Calculated properties

| Compound | Functional | Remark | Result | experiment |
|---|---|---|---|---|
| W(110)/N-terminated Ta₂N(−12−11) interface | r2SCAN+rVV10 | - | separation work 4.46 J m-2; W_adh (upper limit 2 × metal surface energy) 4.46 J m-2; wetting angle θ 82 °; interfacial spacing d 1.34 Å | - |
| BaGeF₆(11-20) on top of AlAs(110) | r2SCAN+rVV10 | - | ideal work of separation (W_sep) 0.21 J m-2; shortest distance across the interface 1.91 Å; potential step due to the interface dipole -0.87 eV | - |
| ScAl₃N₄(010) [wurtzite (11-20)] on top of CaF₂(111) | r2SCAN+rVV10 | - | ideal work of separation (W_sep) 0.97 J m-2; shortest distance across the interface 1.74 Å; potential step due to the interface dipole 0.71 eV | - |
| HfIr₃(100) on top of TaIr₃(100), fit 3 | r2SCAN+rVV10 | - | ideal work of separation (W_sep) 8.20 J m-2; shortest distance across the interface 2.70 Å; contact potential 0.0878 eV | - |
| Fm-3m KF(100) on R-3m RbLuSe2(10-14) | r2SCAN+rVV10 | - | ideal work of separation (W_sep) 0.422 J m-2; shortest distance across the interface 2.13 Å; potential step due to the interface dipole -1.70 eV | - |
| Pnnm Zr2Se(010) on P4/mmm NbIr(101) | r2SCAN+rVV10 | - | ideal work of separation (W_sep) 3.33 J m-2; shortest distance across the interface 2.42 Å; contact potential -0.66 eV | - |
| Im-3m Ra(110) on I4/mmm SrGa4(101) | r2SCAN+rVV10 | - | ideal work of separation (W_sep) 1.76 J m-2; shortest distance across the interface 3.26 Å; contact potential -2.15 eV | - |
| Se(10-10) on top of tetragonal BaTiO₃(110) | r2SCAN+rVV10 | - | ideal work of separation (W_sep) 0.32 J m-2; shortest distance across the interface 2.57 Å; potential step due to the interface dipole -0.03 eV | - |
| TaRu(101) on top of cubic TaN(100) | r2SCAN+rVV10 | - | ideal work of separation (W_sep) 4.04 J m-2; shortest distance across the interface 2.13 Å; contact potential 1.46 eV | - |
| Na(110) on top of Ar(110) | r2SCAN+rVV10 | this method failed a lab check: work of separation | ideal work of separation (W_sep) 0.0516 J m-2 | - |
| Immm LiC(011) on I41/a CaMoO4(001) | r2SCAN+rVV10 | - | ideal work of separation (W_sep) 0.676 J m-2; shortest distance across the interface 1.91 Å; potential step due to the interface dipole -0.366 eV | - |
| Cr₃Si(100) on top of TiB(210) | r2SCAN+rVV10 | - | ideal work of separation (W_sep) 5.23 J m-2; shortest distance across the interface 2.05 Å; contact potential -0.21 eV | - |
| InNbO₄(11-1) on top of CaBr₂(100) | r2SCAN+rVV10 | - | ideal work of separation (W_sep) 0.474 J m-2; shortest distance across the interface 2.31 Å; potential step due to the interface dipole -1.10 eV | - |
| Re(0001)/Si-terminated RuSi(111) interface | r2SCAN+rVV10 | - | separation work 3.95 J m-2; W_adh (upper limit 2 × metal surface energy) 3.95 J m-2; wetting angle θ 77 °; interfacial spacing d 1.90 Å | - |
| P-43m Cu3TaSe4(110) on Fd-3m ZnGa2O4(110) | r2SCAN+rVV10 | - | ideal work of separation (W_sep) 1.16 J m-2; shortest distance across the interface 2.06 Å; potential step due to the interface dipole -0.21 eV | - |
| Ni(111)/rutile-type TiO₂(100) interface | r2SCAN+rVV10 | this method failed a lab check: a work of adhesion's change between two substrates | separation work 1.01 J m-2; W_adh (upper limit 2 × metal surface energy) 1.01 J m-2; wetting angle θ 126 ° | Ni on TiO2: work of adhesion 1.76 J/m² (liquid metal, sessile drop) |
| In(001) on top of VN(100), fit 2 | r2SCAN+rVV10 | - | ideal work of separation (W_sep) 0.879 J m-2; shortest distance across the interface 2.37 Å; contact potential 0.261 eV | - |
| Pm-3m ThRh3(111) on P63/m Si3N4(10-10) | r2SCAN+rVV10 | this method failed a lab check: work of separation | ideal work of separation (W_sep) 2.90 J m-2 | - |
| Mo₂N(101) on top of MgBr₂(0001) | r2SCAN+rVV10 | this method failed a lab check: work of separation | ideal work of separation (W_sep) 0.39 J m-2 | - |
| WSi₂(001) on top of NiAl(110) | r2SCAN+rVV10 | - | ideal work of separation (W_sep) 2.98 J m-2; shortest distance across the interface 2.22 Å; contact potential -0.303 eV | - |
| Zn(0001)/Al-terminated V₂AlC(0001) interface | r2SCAN+rVV10 | - | separation work 1.56 J m-2; W_adh (upper limit 2 × metal surface energy) 1.15 J m-2; wetting angle θ 0 °; interfacial spacing d 2.46 Å | - |
| CdO(100) on top of GaAs(110) | r2SCAN+rVV10 | - | ideal work of separation (W_sep) 0.707 J m-2; shortest distance across the interface 1.86 Å | - |
| Co(0001)/CaZrO₃(001) interface | r2SCAN+rVV10 | this method failed a lab check: a work of adhesion's change between two substrates | separation work 1.41 J m-2; W_adh (upper limit 2 × metal surface energy) 1.41 J m-2; wetting angle θ 117 ° | - |
| HoMg(100) on top of NiGe(001) | r2SCAN+rVV10 | - | ideal work of separation (W_sep) 3.20 J m-2; shortest distance across the interface 2.63 Å; contact potential -1.56 eV | - |